First-principles data

Crystal  Space group  Functional  Remark  Result
CuSmSb₂  P4/nmm  DFT-r2SCAN  4f moments left out  net moment 0.00 μB/formula unit
TaSeS  R3m  DFT-r2SCAN  the magnetic order is undecided  total moment μ_tot 0.73 μB per formula unit
Al₄Zn₃MgB₄O₁₆  Pm  DFT-r2SCAN  -  net magnetic moment 0.00 μB/formula unit
IrSbP  P2₁  r²SCAN+rVV10  -  magnetic moment per formula unit 0.00 μB
Cs4Mn3NiF12  R-3m  PBE+U  another spin order may be lower  magnetic moment 7.0 μB per formula unit
V₂FeRbO₇  P2/c  DFT-r2SCAN  -  total spin moment per formula unit 0.00 μB
Ga₂La₂BaAs₄  P2₁/c  DFT-r2SCAN  -  net magnetic moment 0.00 μB/formula unit
Ir₃Sc₂Si₄  Cmce  DFT-PBEsol  -  magnetic moment 0.00 μB per formula unit